GeMg2Se4 (space group Pnma) was studied in r²SCAN, where its vibrational entropy (50 K) equals 27.3 J/(mol K), its vibrational entropy (100 K) equals 83.3 J/(mol K), its vibrational entropy (200 K) equals 175.7 J/(mol K), its vibrational entropy (298 K) equals 238.7 J/(mol K), its vibrational entropy (600 K) equals 357.0 J/(mol K) and its vibrational entropy (1000 K) equals 445.2 J/(mol K).
thomsenolite (NaCaAlF6·H2O) was studied in r²SCAN, where its vibrational entropy (50 K) equals 11 J/(mol K), its vibrational entropy (100 K) equals 53 J/(mol K), its vibrational entropy (200 K) equals 146 J/(mol K), its vibrational entropy (298 K) equals 227 J/(mol K), its vibrational entropy (600 K) equals 396 J/(mol K) and its vibrational entropy (1000 K) equals 533 J/(mol K).
Within r²SCAN, CuAuS (space group Cmcm) is found to have a vibrational entropy (50 K) of 24.9 J/(mol K), a vibrational entropy (100 K) of 51.9 J/(mol K), a vibrational entropy (200 K) of 90.6 J/(mol K), a vibrational entropy (298 K) of 117.0 J/(mol K), a vibrational entropy (600 K) of 166.8 J/(mol K) and a vibrational entropy (1000 K) of 204.6 J/(mol K).
BRu (space group P-6m2) was studied in r²SCAN, where its vibrational entropy (50 K) equals 0.8 J/(mol K), its vibrational entropy (100 K) equals 5.2 J/(mol K), its vibrational entropy (200 K) equals 18.6 J/(mol K), its vibrational entropy (298 K) equals 31.6 J/(mol K), its vibrational entropy (600 K) equals 61.0 J/(mol K) and its vibrational entropy (1000 K) equals 85.2 J/(mol K).
Within r²SCAN, perovskite CuSeO3 (space group Pnma) is found to have a vibrational entropy (50 K) of 7.5 J/(mol K), a vibrational entropy (100 K) of 27.5 J/(mol K), a vibrational entropy (200 K) of 69.5 J/(mol K), a vibrational entropy (298 K) of 104.0 J/(mol K), a vibrational entropy (600 K) of 179.0 J/(mol K) and a vibrational entropy (1000 K) of 239.5 J/(mol K). Experiment gives CuSeO3 (orthorhombic, Pbca) a standard entropy of 103.5 J/(mol K) (298 K).
Within r²SCAN, In4Pt4Y (space group P63/mmc) is found to have a vibrational entropy (50 K) of 59.4 J/(mol K), a vibrational entropy (100 K) of 160.2 J/(mol K), a vibrational entropy (200 K) of 297.0 J/(mol K), a vibrational entropy (298 K) of 382.5 J/(mol K), a vibrational entropy (600 K) of 537.3 J/(mol K) and a vibrational entropy (1000 K) of 651.6 J/(mol K).
Within r²SCAN, KCuZrS3 (space group Cmcm) is found to have a vibrational entropy (50 K) of 19.8 J/(mol K), a vibrational entropy (100 K) of 63.0 J/(mol K), a vibrational entropy (200 K) of 138.0 J/(mol K), a vibrational entropy (298 K) of 191.4 J/(mol K), a vibrational entropy (600 K) of 291.0 J/(mol K) and a vibrational entropy (1000 K) of 366.6 J/(mol K).
Within r²SCAN, orthorhombic Cu2GeSe3 is found to have a vibrational entropy (50 K) of 30.6 J/(mol K), a vibrational entropy (100 K) of 84.6 J/(mol K), a vibrational entropy (200 K) of 168.0 J/(mol K), a vibrational entropy (298 K) of 223.8 J/(mol K), a vibrational entropy (600 K) of 325.8 J/(mol K) and a vibrational entropy (1000 K) of 401.4 J/(mol K). In experiments on it, the standard entropy is 223.4 J/(mol K) (298 K, EMF).
Ba3CaSi2 (space group Ibam) was studied in r²SCAN, where its vibrational entropy (50 K) equals 51.0 J/(mol K), its vibrational entropy (100 K) equals 115.2 J/(mol K), its vibrational entropy (200 K) equals 204.0 J/(mol K), its vibrational entropy (298 K) equals 260.4 J/(mol K), its vibrational entropy (600 K) equals 363.6 J/(mol K) and its vibrational entropy (1000 K) equals 439.2 J/(mol K).
Within r²SCAN, TaSbO5 (space group C2/c) is found to have a vibrational entropy (50 K) of 7.7 J/(mol K), a vibrational entropy (100 K) of 30.1 J/(mol K), a vibrational entropy (200 K) of 82.6 J/(mol K), a vibrational entropy (298 K) of 128.1 J/(mol K), a vibrational entropy (600 K) of 228.9 J/(mol K) and a vibrational entropy (1000 K) of 312.9 J/(mol K).
Within r²SCAN, pekovite (B2O8Si2Sr) is found to have a vibrational entropy (50 K) of 9 J/(mol K), a vibrational entropy (100 K) of 36 J/(mol K), a vibrational entropy (200 K) of 104 J/(mol K), a vibrational entropy (298 K) of 166 J/(mol K), a vibrational entropy (600 K) of 328 J/(mol K) and a vibrational entropy (1000 K) of 474 J/(mol K).
AgBiS8Y4 (space group R3m) was studied in r2SCAN+rVV10, where its vibrational entropy (50 K) equals 63 J/(mol K), its vibrational entropy (100 K) equals 168 J/(mol K), its vibrational entropy (200 K) equals 346 J/(mol K), its vibrational entropy (298 K) equals 469 J/(mol K), its vibrational entropy (600 K) equals 704 J/(mol K) and its vibrational entropy (1000 K) equals 881 J/(mol K).
CS3Tl2 (space group C2/c) was studied in r2SCAN+rVV10, where its vibrational entropy (50 K) equals 61.2 J/(mol K), its vibrational entropy (100 K) equals 117.0 J/(mol K), its vibrational entropy (200 K) equals 189.6 J/(mol K), its vibrational entropy (298 K) equals 237.6 J/(mol K), its vibrational entropy (600 K) equals 331.8 J/(mol K) and its vibrational entropy (1000 K) equals 405.6 J/(mol K).
Within r2SCAN+rVV10, CuGaSeTe (space group R3m) is found to have a vibrational entropy (50 K) of 24.8 J/(mol K), a vibrational entropy (100 K) of 63.2 J/(mol K), a vibrational entropy (200 K) of 120.4 J/(mol K), a vibrational entropy (298 K) of 157.6 J/(mol K), a vibrational entropy (600 K) of 226.0 J/(mol K) and a vibrational entropy (1000 K) of 276.4 J/(mol K).
LaRu2Si2 (space group I4/mmm) was studied in r²SCAN, where its vibrational entropy (50 K) equals 11.0 J/(mol K), its vibrational entropy (100 K) equals 40.5 J/(mol K), its vibrational entropy (200 K) equals 96.5 J/(mol K), its vibrational entropy (298 K) equals 138.0 J/(mol K), its vibrational entropy (600 K) equals 220.0 J/(mol K) and its vibrational entropy (1000 K) equals 282.5 J/(mol K).
FHHgO (space group P212121) was studied in r²SCAN, where its vibrational entropy (50 K) equals 17.6 J/(mol K), its vibrational entropy (100 K) equals 40.0 J/(mol K), its vibrational entropy (200 K) equals 75.2 J/(mol K), its vibrational entropy (298 K) equals 100.8 J/(mol K), its vibrational entropy (600 K) equals 153.6 J/(mol K) and its vibrational entropy (1000 K) equals 197.6 J/(mol K).
SrAg2F8 (space group I422) was studied in r²SCAN, where its vibrational entropy (50 K) equals 45 J/(mol K), its vibrational entropy (100 K) equals 113 J/(mol K), its vibrational entropy (200 K) equals 231 J/(mol K), its vibrational entropy (298 K) equals 318 J/(mol K), its vibrational entropy (600 K) equals 494 J/(mol K) and its vibrational entropy (1000 K) equals 629 J/(mol K).
Within r2SCAN+rVV10, GeTeSe (space group P21/m) is found to have a vibrational entropy (50 K) of 22.2 J/(mol K), a vibrational entropy (100 K) of 54.6 J/(mol K), a vibrational entropy (200 K) of 99.6 J/(mol K), a vibrational entropy (298 K) of 128.1 J/(mol K), a vibrational entropy (600 K) of 179.4 J/(mol K) and a vibrational entropy (1000 K) of 217.5 J/(mol K).
Within r2SCAN+rVV10, Bi4S9Y2 (space group P-3c1) is found to have a vibrational entropy (50 K) of 84 J/(mol K), a vibrational entropy (100 K) of 212 J/(mol K), a vibrational entropy (200 K) of 414 J/(mol K), a vibrational entropy (298 K) of 550 J/(mol K), a vibrational entropy (600 K) of 802 J/(mol K) and a vibrational entropy (1000 K) of 993 J/(mol K).
Within r²SCAN, Ca3In2O12Si3 garnet is found to have a vibrational entropy (50 K) of 12 J/(mol K), a vibrational entropy (100 K) of 64 J/(mol K), a vibrational entropy (200 K) of 198 J/(mol K), a vibrational entropy (298 K) of 322 J/(mol K), a vibrational entropy (600 K) of 606 J/(mol K) and a vibrational entropy (1000 K) of 844 J/(mol K).
Within r2SCAN+U, FeVSbO6 (space group P42nm) is found to have a vibrational entropy (50 K) of 4.5 J/(mol K), a vibrational entropy (100 K) of 25.2 J/(mol K), a vibrational entropy (200 K) of 85.5 J/(mol K), a vibrational entropy (298 K) of 143.1 J/(mol K), a vibrational entropy (600 K) of 274.5 J/(mol K) and a vibrational entropy (1000 K) of 382.5 J/(mol K).
Ba5O21Tm8Zn4 (space group I4/m) was studied in r²SCAN, where its vibrational entropy (50 K) equals 76 J/(mol K), its vibrational entropy (100 K) equals 270 J/(mol K), its vibrational entropy (200 K) equals 642 J/(mol K), its vibrational entropy (298 K) equals 939 J/(mol K), its vibrational entropy (600 K) equals 1539 J/(mol K) and its vibrational entropy (1000 K) equals 2010 J/(mol K).
ScNiAl2 (space group Cmcm) was studied in r²SCAN, where its vibrational entropy (50 K) equals 3.6 J/(mol K), its vibrational entropy (100 K) equals 22.0 J/(mol K), its vibrational entropy (200 K) equals 65.2 J/(mol K), its vibrational entropy (298 K) equals 98.8 J/(mol K), its vibrational entropy (600 K) equals 164.0 J/(mol K) and its vibrational entropy (1000 K) equals 214.0 J/(mol K).
Within r2SCAN+rVV10, MgTe (space group R-3m) is found to have a vibrational entropy (50 K) of 13.0 J/(mol K), a vibrational entropy (100 K) of 30.6 J/(mol K), a vibrational entropy (200 K) of 57.4 J/(mol K), a vibrational entropy (298 K) of 75.6 J/(mol K), a vibrational entropy (600 K) of 109.4 J/(mol K) and a vibrational entropy (1000 K) of 134.6 J/(mol K). When MgTe (phase not stated) is measured, the standard entropy is 74.48 J/(mol K) (298.15 K).
Within r²SCAN, BeHgSe2 (space group I-42d) is found to have a vibrational entropy (50 K) of 26.8 J/(mol K), a vibrational entropy (100 K) of 59.2 J/(mol K), a vibrational entropy (200 K) of 107.6 J/(mol K), a vibrational entropy (298 K) of 141.6 J/(mol K), a vibrational entropy (600 K) of 207.2 J/(mol K) and a vibrational entropy (1000 K) of 257.2 J/(mol K).
Within r²SCAN, Cu16Mg6Si7 (space group Fm-3m) is found to have a vibrational entropy (50 K) of 58 J/(mol K), a vibrational entropy (100 K) of 244 J/(mol K), a vibrational entropy (200 K) of 600 J/(mol K), a vibrational entropy (298 K) of 853 J/(mol K), a vibrational entropy (600 K) of 1337 J/(mol K) and a vibrational entropy (1000 K) of 1699 J/(mol K).
Mg2O6SbV (space group R3) was studied in r²SCAN, where its vibrational entropy (50 K) equals 4 J/(mol K), its vibrational entropy (100 K) equals 24 J/(mol K), its vibrational entropy (200 K) equals 88 J/(mol K), its vibrational entropy (298 K) equals 153 J/(mol K), its vibrational entropy (600 K) equals 300 J/(mol K) and its vibrational entropy (1000 K) equals 421 J/(mol K).
double perovskite La2MgO6Rh was studied in r²SCAN, where its vibrational entropy (50 K) equals 14 J/(mol K), its vibrational entropy (100 K) equals 54 J/(mol K), its vibrational entropy (200 K) equals 139 J/(mol K), its vibrational entropy (298 K) equals 212 J/(mol K), its vibrational entropy (600 K) equals 366 J/(mol K) and its vibrational entropy (1000 K) equals 489 J/(mol K).
Se2Te (space group R-3m) was studied in r2SCAN+rVV10, where its vibrational entropy (50 K) equals 24.6 J/(mol K), its vibrational entropy (100 K) equals 59.4 J/(mol K), its vibrational entropy (200 K) equals 105.3 J/(mol K), its vibrational entropy (298 K) equals 134.1 J/(mol K), its vibrational entropy (600 K) equals 185.7 J/(mol K) and its vibrational entropy (1000 K) equals 223.8 J/(mol K).
Within r2SCAN+rVV10, Gd3Au3Bi4 (space group I-43d) is found to have a vibrational entropy (50 K) of 99 J/(mol K), a vibrational entropy (100 K) of 229 J/(mol K), a vibrational entropy (200 K) of 389 J/(mol K), a vibrational entropy (298 K) of 486 J/(mol K), a vibrational entropy (600 K) of 659 J/(mol K) and a vibrational entropy (1000 K) of 786 J/(mol K).
CdMg5S6 (space group C2/m) was studied in r²SCAN, where its vibrational entropy (50 K) equals 18 J/(mol K), its vibrational entropy (100 K) equals 84 J/(mol K), its vibrational entropy (200 K) equals 224 J/(mol K), its vibrational entropy (298 K) equals 328 J/(mol K), its vibrational entropy (600 K) equals 527 J/(mol K) and its vibrational entropy (1000 K) equals 678 J/(mol K).
Fe2KSe3 (space group Cmcm) was studied in r²SCAN, where its vibrational entropy (50 K) equals 45.0 J/(mol K), its vibrational entropy (100 K) equals 102.0 J/(mol K), its vibrational entropy (200 K) equals 184.8 J/(mol K), its vibrational entropy (298 K) equals 240.0 J/(mol K), its vibrational entropy (600 K) equals 341.4 J/(mol K) and its vibrational entropy (1000 K) equals 417.6 J/(mol K).